DFT results

Task: estimate the DFT (r2SCAN) result for RbGaHf2O6 (P4/mmm).
Answer: cell parameter a 5.970 Å, lattice constant c 4.044 Å, volumetric mass density 7.007 g/cm3, ⟨d$_{NN}$⟩ 2.063 Å, shortest Ga nearest-neighbour distance 1.912 Å and distance from Ga to its farthest first-shell neighbor 1.912 Å

Task: estimate the r²SCAN+rVV10 result for Na$_3$Pb$_2$NbSe$_6$ (C2/m, No. 12).
Answer: shortest Nb–Se distance 2.61 Å, shortest Na–Se distance 2.90 Å and shortest Pb–Se distance 2.98 Å

Task: estimate the hybrid DFT (HSE06) result for MoP$_2$O$_7$ (C2, No. 5).
Answer: maximum absolute local magnetic moment on Mo (atomic-sphere integration) 1.11 Bohr magnetons

Q: What does r²SCAN+D3(BJ)-ATM give for RbCdBiI$_6$ (P312, No. 149) (at 3 GPa)?
A: The average ε$_∞$ is 4.762, the directionally averaged long-wavelength refractive index is 2.182 and the birefringence (n$_e$ − n$_o$) is -0.138.

Task: estimate the DFT (r2SCAN) result for Mn4CoPt15 (P4/mmm).
Answer: resistivity × MFP, worst axis 10.3 ×10⁻¹⁶ Ω m² and spin polarization of the current 26 %

Q: What does HISS give for β-W-type Nb$_3$In (at 3 GPa)?
A: The theoretical energy gap is 0.00 eV.
In experiments on Nb3In (Pm-3n) at ambient pressure, the band gap is 0 eV (a metal, no gap).

Q: What does r²SCAN+rVV10 give for Fe$_3$Al(111) (Fm$\bar{3}$m)/SrIn$_2$P$_2$(0001) (P6$_3$/mmc) (remark: this method failed a lab check: work of separation)?
A: The interface separation energy is 3.55 J/m2.

Q: What does r²SCAN+U give for FeGa$_2$VO$_6$ (C2/c, No. 15)?
A: The average on-site plus induced spin moment μ$_s$ per Fe is 4 Bohr magnetons and the average on-site plus induced spin moment μ$_s$ per V is 1 Bohr magnetons.

Q: What does r²SCAN+U give for a substitutionally disordered alloy of CaTi$_{0.375}$V$_{0.625}$O$_3$ (Pnma, No. 62)?
A: The average magnitude of the local V spin moment (atomic spheres) is 0.75 Bohr magnetons.

Q: What does DFT (r2SCAN) give for Ta$_2$VMo (P4/mmm, No. 123)?
A: The Ta-site V$_{zz}$ is -0.54 ×10²¹ V/m², the electric field gradient asymmetry η at the tantalum nucleus is 0.00, the Ta quadrupolar coupling constant C$_Q$ (absolute value) is 41.2 MHz, the highest ν$_{NQR}$(Ta) is 8.83 MHz, the V-site V$_{zz}$ is 0.09 ×10²¹ V/m² and the electric field gradient asymmetry η at the vanadium nucleus is 0.00.

Q: What does DFT (r2SCAN) give for NbAgZn$_2$ (P4/mmm, No. 123)?
A: The ε″ (interband, 0.5 eV) is 44, the ε″ (interband, 0.75 eV) is 34, the ε″ (interband, 1 eV) is 32, the ε″ (interband, 1.25 eV) is 22, the ε″ (interband, 1.5 eV) is 13 and the ε″ (interband, 2 eV) is 16.

Task: estimate the DFT (r2SCAN) result for Cu$_2$InGa$_4$ (C2/m, No. 12).
Answer: cell volume per atom 17.2 Å³ per atom

Task: estimate the DFT (r2SCAN) result for PrOsPO (P4/nmm, No. 129).
Answer: L* 71, colour parameter a* -3, b* 8 and C* value in CIELAB color space 9

Task: estimate the HSE06 with spin–orbit coupling result for the Ga$_{0.125}$In$_{0.875}$As–In$_{0.8125}$Al$_{0.1875}$As$_{0.875}$P$_{0.125}$ heterointerface grown on GaSb(001).
Answer: band offset CBM(second layer) − CBM(first layer) 0.296 eV, band offset VBM(first layer) − VBM(second layer) 0.116 eV, theoretical band gap E$_g$ of the first layer 0.218 eV and theoretical band gap E$_g$ of the second layer 0.630 eV

Q: What does DFT (r2SCAN) give for sodium gallium hydride (010) (Cmcm, No. 63)?
A: The surface energy σ is 0.13 J/m2.

Q: What does DFT (r2SCAN) give for ZnAl$_4$As$_4$Se (R3m, No. 160)?
A: The theoretical minimum direct band gap is 2.14 eV.